| Crystal | Symmetry | Theory | Result |
|---|---|---|---|
| Ca3Pd2Au9 | Immm, #71 | r²SCAN | cell volume (Z = 2) 571.5 Å³ |
| V2SbP | Cmcm, #63 | r²SCAN | cell volume 273.4 Å³; number of formula units Z 4 |
| CoNiGeSi | P21, #4 | TPSS | cell volume 91.78 Å³; number of formula units Z 2 |
| face-centered cubic Pd | - | LDA | cell volume 56.75 Å³; number of atoms in the cell 4; volume per atom 14.19 Å³ |